Simulation summary

Hf$_{2}$La$_{2}$O$_{5}$Se$_{2}$ (space group No. 139), +1.5% biaxial strain in the (001) plane, other dimensions held / HSE03 / computed electronic band gap: 2.78 eV
WTiCo$_{8}$Al$_{2}$ intermetallic (space group No. 156) / hybrid DFT (HSE06) / computed electronic band gap: 0.00 eV
potassium calcium chromium fluoride (K$_{4}$CaCr$_{3}$F$_{12}$) (space group No. 148) / hybrid DFT (HSE06) / computed electronic band gap: 3.23 eV
dimanganese trisulfide (space group No. 167), at 1.5 GPa / DFT (LDA) / computed electronic band gap: 0.00 eV
yttrium iridium platinum germanide (YIrPtGe$_{2}$) (space group No. 129) / hybrid DFT (HSE06) / computed electronic band gap: 0.00 eV
Ga$_{4}$InAs$_{2}$Sb$_{3}$ (space group No. 160) / MS-PBEl / computed electronic band gap: 0.00 eV
copper indium scandium oxide (Cu$_{2}$InScO$_{4}$) (space group No. 12) / r2SCAN+rVV10 / computed electronic band gap: 1.53 eV
SnNb$_{4}$GeC$_{2}$ (space group No. 187) / DFT (r2SCAN) / computed electronic band gap: 0.00 eV
magnesium titanium trioxide (space group No. 87) / hybrid DFT (HSE06) / computed electronic band gap: 5.70 eV; vs observed: MgTiO3 (geikielite, R-3): band gap 3.7 eV
thulium silver antimonide (Tm$_{3}$Ag$_{3}$Sb$_{4}$) (space group No. 220) / r2SCAN+rVV10 (remark: 4f levels left out) / computed electronic band gap: 0.76 eV
Ti2TaSi2 (space group P4/mbm) / hybrid DFT (HSE06) / computed electronic band gap: 0.00 eV
Ag$_{2}$Cu$_{2}$Al intermetallic (space group No. 44), -3% uniaxial strain along [100] / DFT (r2SCAN) / computed electronic band gap: 0.00 eV